First-principles data

## Ta2BC in Cmcm
r2SCAN results
unit-cell volume: 181.1 Å³
number of atoms in the cell: 16